Formula; Symmetry; Method; Result; measured
Be₃AsP; Cc; r²SCAN+rVV10; volume 13.8 Å³ per atom; -
Rb₂S₃; Cmc2₁; r²SCAN+rVV10; "density 3.01 g/cm³; energy above competing phases -43 meV/atom; cohesive energy 3.15 eV/atom"; density = 2.68 g/cm³